Simulation summary

We ran PET-OMat-S (machine-learned potential) on tetragonal InFeHf<sub>2</sub> (space group P4/mmm) and found that its cell volume V is 75.29 Å³ and its number of formula units Z is 1.

When Hf2GeC (space group P4/mmm) is calculated with r2SCAN, the cell volume V is 64.62 Å³ and the number of formula units Z is 1.

When ZrHSe (space group R-3m) is calculated with r2SCAN, the cell volume V (hexagonal axes) is 314.6 Å³ and the number of atoms in the cell is 18.

When Bi3GaTe6 (space group P21/c) is calculated with r2SCAN+rVV10, the cell volume V is 2772 Å³, the number of formula units Z is 8 and the volume per atom is 34.65 Å³.

We ran r2SCAN+rVV10 on monoclinic SiTeS (space group C2/m) and found that its cell volume V is 358.2 Å³ and its number of formula units Z is 4.

We ran SOGGA on cubic Cr<sub>3</sub>As (space group Pm-3n) and found that its cell volume V (8 atoms) is 91.69 Å³ and its volume per atom is 11.46 Å³.

When tetragonal Ru<sub>4</sub>LaCsP<sub>4</sub> (space group P4/mmm) is calculated with PBE, the cell volume V is 206.3 Å³, the number of formula units Z is 1 and the volume per atom is 20.63 Å³.

When rhombohedral GaLaO<sub>3</sub> is calculated with r2SCAN+D3(BJ), the cell volume V (hexagonal axes) is 350.4 Å³, the number of formula units Z is 6 and the volume per atom is 11.68 Å³.

When monoclinic V<sub>2</sub>FeTeS<sub>5</sub> (space group Cm) is calculated with r2SCAN+rVV10, the cell volume V is 338.1 Å³, the number of formula units Z is 2 and the volume per atom is 18.78 Å³.

When CoNi3Mn4 (space group Im-3m) is calculated with HSE06, the cell volume V (Z = 2) is 202.5 Å³.

We ran r2SCAN+rVV10 on rhombohedral RhPtTe<sub>2</sub> (space group R3m) and found that its cell volume V (hexagonal axes, 12 atoms) is 269.8 Å³.

We ran r2SCAN on orthorhombic FeMnWReTa<sub>4</sub> (space group Pmm2) (remark: doubtful) and found that its cell volume V is 371.0 Å³, its number of atoms in the cell is 24 and its volume per atom is 15.46 Å³.

When Mg2PH (space group R-3m) is calculated with PET-OMat-S (machine-learned potential) (remark: doubtful: it relaxed to a cell whose proportions differ from the given one's by over 8%), the cell volume V (hexagonal axes, 12 atoms) is 184.0 Å³ and the volume per atom is 15.33 Å³.

When orthorhombic Ni<sub>3</sub>P<sub>2</sub>O<sub>8</sub> (space group Cmce) is calculated with r2SCAN+U, the cell volume V is 502.8 Å³ and the number of formula units Z is 4.

When tetragonal BiIn (space group P4/nmm) is calculated with PBEsol, the cell volume V (4 atoms) is 116.8 Å³.

When Ca2LaAgF8 (space group I4/mmm) is calculated with r2SCAN, the cell volume V (Z = 2) is 350.9 Å³.

We ran MACE-MPA-0 (machine-learned potential) on hexagonal SnIn<sub>2</sub>ZnO<sub>6</sub> (space group P-6m2) and found that its cell volume V (10 atoms) is 131.9 Å³.

When cubic W<sub>2</sub>KRbO<sub>6</sub> (space group Fm-3m) is calculated with PET-OMAD-S (machine-learned potential), the cell volume V is 489.6 Å³, the number of atoms in the cell is 40 and the volume per atom is 12.24 Å³.

When Zr3SnO (space group Cmcm) is calculated with r2SCAN, the cell volume V is 364.4 Å³ and the number of atoms in the cell is 20.

We ran r2SCAN on tetragonal InZn<sub>2</sub>AgO<sub>4</sub> (space group I-42m) and found that its cell volume V (Z = 2) is 220.2 Å³ and its volume per atom is 13.76 Å³.

We ran PET-OMat-S (machine-learned potential) on trigonal NiCoPCl (space group P3m1) and found that its cell volume V (4 atoms) is 62.44 Å³ and its volume per atom is 15.61 Å³.

When rhombohedral AgCaSeI (space group R-3m) is calculated with PET-OMat-S+D3(BJ) (machine-learned potential), the cell volume V (hexagonal axes, Z = 6) is 682.2 Å³.

We ran r2SCAN on hexagonal PbCuLa (space group P6<sub>3</sub>mc) and found that its cell volume V is 152.7 Å³ and its number of atoms in the cell is 6.

When monoclinic Hg<sub>2</sub>Cd<sub>3</sub>ZnSe<sub>4</sub>Te<sub>2</sub> (space group Cm) is calculated with Stillinger-Weber (force field), the cell volume V is 688.1 Å³ and the number of formula units Z is 2.